At the r2SCAN0 level, HfGeO₄ (Pmmm) shows a calculated lowest direct bandgap of 4.205 eV.

According to DFT (r2SCAN), Ca2Pt3Si5 (Ibam) has an elastic stiffness constant C11 of 225 GPa, an elastic stiffness constant C12 of 103 GPa, an elastic stiffness constant C13 of 97.1 GPa, an elastic stiffness constant C22 of 187 GPa, an elastic stiffness constant C23 of 105 GPa and an elastic stiffness constant C33 of 172 GPa.